First-principles data

PET-OMat-S+D3(BJ) (machine-learned potential) gives KRbTl<sub>2</sub>O<sub>2</sub> [Cm] a cell volume per atom of 24.5 A^3/atom.

r2SCAN+U shifted to the HSE06 gap predicts that Li<sub>2</sub>Cr<sub>3</sub>WO<sub>8</sub> [Cc] has a refractive index at 589 nm at 11° to the c axis of 2.39, a refractive index along the b axis at 589 nm of 2.41 and a refractive index n at 12° from [100] (λ = 589 nm) of 2.44.

r2SCAN+rVV10 and r2SCAN predicts that SnHPO3 [Cc] has a largest thickness-shear coupling k² of 9.2 %, a highest transverse thin-film piezoelectric coefficient e<sub>31</sub>,f of 0.61 C/m² and a (e<sub>31</sub>,f²/ε)_max of 4.5 GPa.

HSE06 with spin–orbit coupling gives hole-type charge carriers in scandium oxyorthosilicate (Sc<sub>2</sub>SiO<sub>5</sub>) [I4<sub>1</sub>/amd] a peak relaxation-time-normalized power factor at 300 K of 28 ×10¹⁰ W/(m K² s), a peak relaxation-time-normalized power factor at 600 K of 46 ×10¹⁰ W/(m K² s) and a peak relaxation-time-normalized power factor at 900 K of 53 ×10¹⁰ W/(m K² s).